formula  space group  case  theory  result
monoclinic MnNiAg₂O₄  P2/m  -  r2SCAN+U  heat capacity Cv at 50 K 29.6 J/(mol K); heat capacity Cv at 100 K 67.2 J/(mol K); heat capacity Cv at 200 K 124.8 J/(mol K); heat capacity Cv at 298 K 156.0 J/(mol K); heat capacity Cv at 600 K 186.4 J/(mol K); heat capacity Cv at 1000 K 194.4 J/(mol K)
tetragonal Ni₂IrTiGe₂  P4mm  -  PBEsol+DMFT  coefficient of the T-linear term in the electronic heat capacity 15.114 mJ/(mol K²)
monoclinic Ti₄CO₅  C2/m  (100) surface, 12.2 Å slab  PBEsol+DMFT  coefficient of the T-linear term in the electronic heat capacity 9.94 mJ/(mol K²)
tetragonal AlFe₅Zr₄  P4/mmm  -  r2SCAN  ΔE_hull 203 meV atom⁻¹; cohesive energy of the solid 5.03 eV/atom; DOS at EF 0.35 per eV per atom; bare linear specific-heat coefficient γb 8.2 mJ/(mol K²); calculated density 7.12 g/cm³